DFT results

Cd2BeSe2Te (P3m1, trigonal), on the lattice of BeZn2Se2Te
functional: LDA
conduction-band effective mass: 0.12 m_0

Fm-3m HgF2(100) on Fm-3m MnSe(100)
functional: r2SCAN+rVV10
ideal work of separation (W_sep): 1.97 J/m2
closest atomic contact across the interface: 1.94 angstrom
dipole potential step across the interface: 2.24 eV

P-42_1m BaSe3(100)/Pm-3m Mg3NF3(100) interface
functional: r2SCAN+rVV10
ideal work of separation (W_sep): 0.42 J/m2
closest atomic contact across the interface: 2.31 angstrom
dipole potential step across the interface: 0.99 eV

RuBi2CaO8 (P2/m, monoclinic)
functional: r²SCAN
shear elastic modulus: 64.1 GPa
Young's modulus: 166 GPa
Poisson ratio (ν): 0.29
ρ_calc: 7.09 g/cm^3
inverse volume compressibility: 132 GPa
A_U: 1.9

Pb3Ra2O8 (C2/m, monoclinic)
functional: r²SCAN
electronic band gap at the r2SCAN level without SOC: 1.34 eV

Na3LiTe2 (P-4m2)
functional: HSE
calculated band gap E_g: 3.03 eV

Sr2LaCu2GaO7 (Ima2), at 300 K
functional: r²SCAN
phonon frequency at which cumulative κ_lat reaches 50% of the total: 58 1/cm
phonon frequency at which cumulative κ_lat reaches 90% of the total: 328 1/cm

InAg4La (F-43m, cubic)
functional: r²SCAN
calculated band gap E_g: 0.28 eV